r2SCAN meta-GGA predicts that TlPdF4 (C2/c) has an average volume per atom of 15.6 Å³/atom.
r2SCAN meta-GGA predicts that Y₃Rh₇P₄ (#12) has an Y 4d contribution to N(EF) in states per eV per Y atom of 0.40, a Rh 4d contribution to N(EF) in states per eV per Rh atom of 0.69 and a P 3p contribution to N(EF) in states per eV per P atom of 0.39.
r²SCAN shifted to the HSE06 gap + SOC gives In2PoSe2 (I41md) a n∞ of 2.68, a high-frequency dielectric constant of 7.17, an index of refraction n for 589 nm light of 3.06, a long-wavelength Δn of 0.024, a Δn at 589 nm of 0.053 and an absorption threshold for vertical transitions at α = 1 μm⁻¹ of 1.54 eV.
r²SCAN+rVV10 gives C₁₄H₂₀O₄ (#2) a density of states effective mass for electrons of 5.6 m₀, a CB effective density of states at 300 K of 3.3e+20 per cm³, an energy separation to the next conduction band of 0.01 eV, an effective mass of a hole (m*h) of 15 m₀, a mh* (DOS) of 7.6 m₀ and a valence band effective density of states Nv at 300 K of 5.3e+20 per cm³.
r2SCAN meta-GGA predicts that RuRh₇Pt₄ (#164) has a (Vxx − Vyy)/Vzz at the Ru site of 0.00.
GW (G₀W₀@r²SCAN) predicts that KNaBa₂Br₆ (#146) (biaxial ε∥ = -0.75%, (0001) plane) has a calculated band gap of 7.19 eV.
r2SCAN meta-GGA predicts that Li₄PtSiO₆ (#5) has a Bader partial charge averaged over Li sites of 0.90 e, a Bader partial charge averaged over Pt sites of 1.50 e, a Bader partial charge averaged over Si sites of 3.29 e and a Bader partial charge averaged over O sites of -1.40 e.
r2SCAN meta-GGA predicts that Ag₃GeS₄ (#121) has an electric field gradient Vzz at Ge of 0.06 ×10²¹ V/m², a (Vxx − Vyy)/Vzz at the Ge site of 0.00, a magnitude of the Ge quadrupole coupling constant of 0.308 MHz, a highest Ge NQR frequency of 0.051 MHz, an electric field gradient Vzz at S of 11.8 ×10²¹ V/m² and a (Vxx − Vyy)/Vzz at the S site of 0.04.
HSE06 hybrid DFT gives TaNb5 (Cmmm) a calculated band gap of 0.00 eV.
r²SCAN+rVV10 with HSE06 band edges gives Br on Se's site in SrCaSe2 (P4/nmm) (site 2c at 0.25 0.25 0.38, in the growth that favours it most) (remark: further charges may be stable) an energy of formation for net charge +1 with the electron chemical potential at the VBM of -2.78 eV and an energy of formation for net charge 0 with the electron chemical potential at the VBM of 0.17 eV.
HSE06 hybrid DFT gives electron transport in SmCdGa (#189) a peak relaxation-time-normalized power factor at 300 K of 1.1 ×10¹⁰ W/(m K² s), a peak relaxation-time-normalized power factor at 600 K of 5.2 ×10¹⁰ W/(m K² s) and a peak relaxation-time-normalized power factor at 900 K of 11 ×10¹⁰ W/(m K² s).
r2SCAN meta-GGA gives La3Rh2AgIn3 (P-62m) a g(EF) of 0.67 per eV per atom.
r2SCAN meta-GGA predicts that Ta₃NbIn₂C₂ (#156) has an optical absorption per unit volume of a small spherical particle in water between 400 and 700 nm of 11 μm²/μm³ and an optical absorption per unit volume of a small spherical particle in water between 700 and 1350 nm of 6.1 μm²/μm³.
r2SCAN meta-GGA gives ZrCu2P2 (Cmcm) an electric field gradient Vzz at Zr of -0.39 ×10²¹ V/m², a (Vxx − Vyy)/Vzz at the Zr site of 0.31, a magnitude of the Zr quadrupole coupling constant of 1.68 MHz and a highest Zr NQR frequency of 0.495 MHz.
HSE06 hybrid DFT gives CsPbSb (#156) an a of 4.666 Å, a cell parameter along the c axis of 6.917 Å, a density of 5.881 g cm⁻³, a ⟨dNN⟩ of 3.265 Å and a mean bond length at the Pb site for 3-fold coordination of 3.025 Å.
r2SCAN meta-GGA gives the (010) face of ScAgInSn (#47) (a half layer of AgSn termination above ScIn) an electron work function of 4.58 eV.